Calculations on Cd2Ni3O8 (cadmium nickel oxide) [C2/m, No. 12] (temperature: 600, bands: hse06, doping: 21) with Boltzmann transport with scattering in proportion to the density of states (r²SCAN's bands fitted to HSE06's, with spin-orbit coupling) yield a Seebeck coefficient with 10²¹ electrons per cm³ at 600 K, with scattering in proportion to the density of states of -136 μV/K and a Seebeck coefficient with 10²¹ holes per cm³ at 600 K, with scattering in proportion to the density of states of 148 μV/K.